1. Ru2Mo2Si3Ge in P4mm, No. 99: r²SCAN unit cell volume 107.3 Å³, number of formula units Z 1, volume per atom 13.41 Å³
2. BaHI in P4/nmm: r²SCAN unit cell volume (6 atoms) 175.6 Å³, volume per atom 29.27 Å³
3. Al2Ge4O11 in P-1: r2SCAN+D3(BJ) cell volume V (17 atoms) 229.1 Å³
4. FeBr3 in R-3: r2SCAN+U cell volume V (hexagonal axes, Z = 6) 704.9 Å³, volume per atom 29.37 Å³
5. Sc5Si3 in P6_3/mcm, No. 193: r²SCAN volume of the conventional unit cell (16 atoms) 314.4 Å³
6. CuMnBiSe3 in P2_1/m, No. 11: MACE-MPA-0 (machine-learned potential) (remark: not the ground state) unit cell volume 278.7 Å³, number of atoms in the cell 12
7. Ga5AlP4Sb2 in Pmm2, No. 25: PBEsol volume of the conventional unit cell 272.6 Å³, number of formula units Z 1
8. FeBSe3 in P-1: r2SCAN+rVV10 volume of the unit cell 1009 Å³, number of formula units Z 8
9. TeSeO4 in Cc, No. 9: r2SCAN+rVV10 conventional cell volume 362.6 Å³, number of formula units Z 4, volume per atom 15.11 Å³
10. RbKCuAs in Ama2, No. 40: r²SCAN volume of the unit cell 472.4 Å³, number of formula units Z 4, volume per atom 29.53 Å³
11. Hg2Ni2OF6 in Fd-3m: r2SCAN+U+rVV10 cell volume (Z = 8) 1098 Å³
12. NaP in P2_12_12_1, No. 19: HSE06 cell volume 340.0 Å³, number of formula units Z 8, volume per atom 21.25 Å³
13. Sc3TiN4 in Pm-3m, No. 221: MACE-MPA-0 (machine-learned potential) unit-cell volume 87.59 Å³, number of atoms in the cell 8, volume per atom 10.95 Å³
14. CaIn2Zn3 in P4/mmm: rMS-RPBEl unit cell volume 130.7 Å³, number of formula units Z 1
15. VP2O6 in C2/c, No. 15: r2SCAN+U unit cell volume (Z = 8) 885.6 Å³
16. AlN in F-43m: MS2 volume of the conventional unit cell 83.12 Å³, number of formula units Z 4